Computed values

Calculations on hafnium zirconium carbide (HfZr2C3) [P-3m1] with PBEsol with spin–orbit coupling yield a plasma energy of 3.2 eV, a root mean square Fermi speed of 0.63 ×10⁶ m/s, a states of both spins at Fermi level of 0.12 per eV per atom, an electron phonon coupling lambda of 0.16, a transport electron phonon coupling of 0.18 and a phonon energy below which half of the transport coupling lies of 58 meV.
Calculations on pentamagnesium digallide (Mg5Ga2) [Ibam] with r2SCAN meta-GGA yield a plasma energy (a) of 5.0 eV, a plasma energy (b) of 5.3 eV and a plasma energy (c) of 5.1 eV.